Calculations on Pt3Si in C2/m (temperature: 1600) with PET-MAD, by classical dynamics at 300 K yield a linear thermal expansion at 300 K in dynamics under a universal potential of 9.6 10⁻⁶/K.